Calculated properties

[GGA-PBE] Sr2CaMgF8 [I4/mmm, tetragonal]: volume of the conventional unit cell (24 atoms) = 346.0 Å³